Calculated properties

r2SCAN+D3(BJ)-ATM run on TiHf₃CN₃ (Amm2) finished: volume of the unit cell (Z = 2) = 180.7 Å³
PET-MAD-S 1.6 (machine-learned potential) run on Ga₂InBN₄ (P3m1) finished: volume of the unit cell = 88.31 Å³, number of formula units Z = 1
r2SCAN run on AlInPSb (Pmm2) finished: unit cell volume (8 atoms) = 217.2 Å³
optPBE-vdW run on InAlRh₄La₄ (C2/m) finished: volume of the conventional unit cell = 466.0 Å³, number of formula units Z = 2
PBE+D3(BJ) run on GaInSSe (P6̄m2) finished: unit cell volume = 202.4 Å³, number of formula units Z = 2
PBE+U run on Gd2NiAl3 (P63/mmc) finished: cell volume V (Z = 2) = 232.2 Å³
r2SCAN run on AgCd (Pm-3m) finished: unit cell volume (2 atoms) = 37.66 Å³, volume per atom = 18.83 Å³
PET-OMAD-S (machine-learned potential) run on MgCd₃Se₄ (I4̄2m) finished: unit cell volume (16 atoms) = 442.1 Å³